When HfN2Zr [C2/m, no. 12] is calculated with PET-OMat-S (machine-learned potential), the formation energy from the elements is -1.8 eV atom⁻¹.

When CdPtF6 [R-3] is calculated with DFT-r2SCAN, the formation energy from the elements is -1.9 eV atom⁻¹.